Simulation summary

PBE+U predicts that NaNi₂O₃Tl [P2₁2₁2₁] has a cell volume (Z = 4) of 380.8 Å³.
r2SCAN gives IrV₃Zr₂ [P6₃/mmc] a volume of the unit cell of 198.3 Å³, a number of formula units Z of 2 and a volume per atom of 16.52 Å³.
r2SCAN predicts that PdGe2 [Cmce] has a conventional cell volume (24 atoms) of 417.1 Å³.
r2SCAN gives Al₃BaGaO₈Sr [P3] a conventional cell volume (14 atoms) of 193.4 Å³.